Calculated properties

With r2SCAN+rVV10, we obtain for Zn(10-10)/1L ZrS₂ a change of vacuum level on adding the sheet of 0.861 eV.